First-principles data

Within LAK, zinc-blende indium(III) phosphide (F-43m) is found to have a unit cell volume of 213.5 Å³ and a number of atoms in the cell of 8.

2H-molybdenum(IV) telluride (P6_3/mmc) was studied in rev-vdW-DF2, where its unit cell volume equals 153.9 Å³, its number of atoms in the cell equals 6 and its volume per atom equals 25.64 Å³.

Mn3Al2Si (Cmmm) was studied in PET-OMat-S (machine-learned potential), where its unit cell volume equals 151.6 Å³, its number of atoms in the cell equals 12 and its volume per atom equals 12.64 Å³.

Within r2SCAN, YBiSbO4Br (I4/mmm) is found to have a unit cell volume (Z = 4) of 538.0 Å³ and a volume per atom of 16.81 Å³.

NbZr2O6 (P-3m1) was studied in PET-OMat-S (machine-learned potential), where its unit cell volume equals 99.11 Å³ and its number of atoms in the cell equals 9.

Within r²SCAN+rVV10, gamma-manganese(II) selenide is found to have a unit cell volume of 98.48 Å³ and a number of atoms in the cell of 4.

Within PET-MAD-S 1.6 (machine-learned potential), Ta2W4Nb (R-3m) is found to have a unit cell volume (hexagonal axes, Z = 3) of 352.1 Å³.

Within LDA, Ti5Co (Cmmm) is found to have a unit cell volume (12 atoms) of 175.0 Å³.

Within PET-OMat-S (machine-learned potential), HfZr2CrN4 (C2/m) is found to have a unit cell volume (16 atoms) of 180.1 Å³ and a volume per atom of 11.26 Å³.

Within PBEsol, CsNbO3 (R3m) is found to have a unit cell volume (hexagonal axes) of 222.3 Å³ and a number of atoms in the cell of 15.

VAu2Ag6 (C2/m) was studied in PBEsol (remark: not the ground state), where its unit cell volume equals 297.2 Å³ and its number of atoms in the cell equals 18.

Within PET-OMat-S (machine-learned potential), Co2Al3RuCu2 (I4mm) (remark: doubtful: it relaxed to a cell whose proportions differ from the given one's by over 8%) is found to have a unit cell volume (Z = 2) of 200.1 Å³.

CoZnO2 (P-6m2) was studied in PBEsol, where its unit cell volume (Z = 1) equals 44.41 Å³ and its volume per atom equals 11.10 Å³.

Within r2SCAN, Ta3Mn7FeAl (P3m1) is found to have a unit cell volume (12 atoms) of 157.0 Å³ and a volume per atom of 13.08 Å³.

V4Co5As5 (I-4) was studied in r2SCAN, where its unit cell volume (Z = 2) equals 400.7 Å³.

delta′-LiAl3 (Pm-3m) was studied in MS2, where its unit cell volume (4 atoms) equals 63.48 Å³.

AlNb2Mo2W (Cm) was studied in PBEsol, where its unit cell volume (24 atoms) equals 383.0 Å³.

Within HSE06, ZnCuIr4Sn4 (C2/m) is found to have a unit cell volume (20 atoms) of 356.9 Å³.

CdHgPCl (P3m1) was studied in PBE, where its unit cell volume equals 118.4 Å³ and its number of formula units Z equals 1.

Sc2MgZrAs4 (R3m) was studied in r2SCAN, where its unit cell volume (hexagonal axes) equals 497.8 Å³, its number of formula units Z equals 3 and its volume per atom equals 20.74 Å³.

simple cubic elemental bismuth was studied in PBE, where its unit cell volume equals 35.03 Å³, its number of atoms in the cell equals 1 and its volume per atom equals 35.03 Å³.

Within PBEsol, MnCo (P-6m2) is found to have a unit cell volume (Z = 1) of 20.01 Å³.

Within SevenNet-l3i5 (machine-learned potential), PbCdF4 (P4/mmm) is found to have a unit cell volume of 94.96 Å³ and a number of formula units Z of 1.

Within PET-OMAD-S (machine-learned potential), PNO (I212121) is found to have a unit cell volume (12 atoms) of 152.0 Å³.